r²SCAN predicts that Fe4CoPd6Pt7 (Amm2, #38) has a r2SCAN saturation magnetization μ_0M_s of 0.93 T, a magnetocrystalline anisotropy field from self-consistent r2SCAN calculations of 6.8 T, a self-consistent r2SCAN energy-product limit of 171 kJ/m³ and a self-consistent magnetic hardness factor κ at the r2SCAN level of 1.91.
r²SCAN gives TaFeC (P4/mmm) a r2SCAN saturation magnetization μ_0M_s of 0.00 T.
r²SCAN gives Mg4VO5 (R-3m, #166) a r2SCAN saturation magnetization μ_0M_s of 0.00 T.
r²SCAN predicts that FeNi (Pmma, #51) has a r2SCAN saturation magnetization μ_0M_s of 1.86 T, a magnetocrystalline anisotropy field from self-consistent r2SCAN calculations of 0.8 T, a self-consistent r2SCAN energy-product limit of 681 kJ/m³ and a self-consistent magnetic hardness factor κ at the r2SCAN level of 0.47.